First-principles data

1. La2AlSn8 in P4/mmm: r2SCAN mean Bader basin volume (La) 23.3 Å³, mean Bader basin volume (Al) 14.0 Å³, mean Bader basin volume (Sn) 30.0 Å³
2. LiCd$_{2}$AlTe$_{4}$ in I-4: r2SCAN+rVV10 mean Bader basin volume (Li) 3.9 Å³, mean Bader basin volume (Cd) 24.4 Å³, mean Bader basin volume (Al) 8.4 Å³, mean Bader basin volume (Te) 48.3 Å³
3. ZnCoTeO6 in P-31c: r2SCAN+U mean Bader basin volume (Zn) 9.0 Å³, mean Bader basin volume (Co) 6.6 Å³, mean Bader basin volume (Te) 8.5 Å³, mean Bader basin volume (O) 11.7 Å³
4. NbVCAs in P-3m1: r2SCAN mean Bader basin volume (Nb) 12.3 Å³, mean Bader basin volume (V) 8.9 Å³, mean Bader basin volume (C) 11.7 Å³, mean Bader basin volume (As) 19.6 Å³
5. InSn$_{5}$ in P-1: r2SCAN mean Bader basin volume (In) 25.4 Å³, mean Bader basin volume (Sn) 27.7 Å³
6. SrAuZn$_{2}$Si in Imm2: r2SCAN mean Bader basin volume (Sr) 18.4 Å³, mean Bader basin volume (Au) 25.7 Å³, mean Bader basin volume (Zn) 17.4 Å³, mean Bader basin volume (Si) 20.4 Å³
7. SrAuSbTe$_{3}$ in P2$_{1}$/m: r2SCAN+rVV10 mean Bader basin volume (Sr) 20.3 Å³, mean Bader basin volume (Au) 23.6 Å³, mean Bader basin volume (Sb) 24.3 Å³, mean Bader basin volume (Te) 39.5 Å³
8. Y$_{6}$Pd$_{5}$Ga in Cmmm: r2SCAN mean Bader basin volume (Y) 15.8 Å³, mean Bader basin volume (Pd) 27.9 Å³, mean Bader basin volume (Ga) 26.1 Å³